crystal, space group, case, functional, remark, result
Cl5Cs2Dy, Pnma, -, r2SCAN+rVV10, -, density 3.84 g/cc
Ca3Ga5, Cmcm, holes, r2SCAN + spin-orbit coupling, "The undoped crystal's own electrons and holes change the coefficient by 10 μV/K or more up to 10²¹ per cm³ at 300 K, up to 10²¹ at 600 K and up to 10²¹ at 900 K, and the second set's often at heavier doping and lower temperature too. Those values hang on the overlap, and on giving electrons and holes the same relaxation time. r2SCAN can close a real gap. HSE06 gives these bands no gap", maximum power factor per unit relaxation time (PF/τ) at 900 K 6.6 ×10¹⁰ W/(m K² s)
Co5LaP2, Immm, -, r²SCAN, -, ε2 at 3 eV excluding the intraband (Drude) term 11; ε2 at 5 eV excluding the intraband (Drude) term 6.9
AlO8VW2, P2/c, "(010) surface plane, 4 O termination above AlV, from the bulk band edges", r2SCAN+U, -, surface ionization potential (IP) 4.89 eV